Calculated properties

compound, space group, method, result
MgZn3Se2STe, Cm, r2SCAN, cell volume 387.0 Å³; number of formula units Z 2; volume per atom 24.19 Å³
cubic Cl6Cs3Ga, Fm-3m, MACE-MPA-0 (machine-learned potential), unit cell volume 1465 Å³; number of formula units Z 4; volume per atom 36.62 Å³
hexagonal CaNi5, P6/mmm, r²SCAN+rVV10, unit cell volume 79.38 Å³; number of formula units Z 1
tetragonal BMg3N3, P4/mmm, OFR2, volume of the conventional unit cell 73.95 Å³; number of formula units Z 1
orthorhombic La2N3Ni, Immm, r2SCAN, unit-cell volume 176.6 Å³; number of atoms in the cell 12
triclinic C15H17AgN2O2S, P-1, r²SCAN+rVV10, conventional cell volume (76 atoms) 728.8 Å³
orthorhombic Au2MoTa, Cmmm, r2SCAN, cell volume V (8 atoms) 134.0 Å³
orthorhombic Al2Mg2O5, Ima2, MS1, volume of the unit cell 350.5 Å³; number of formula units Z 4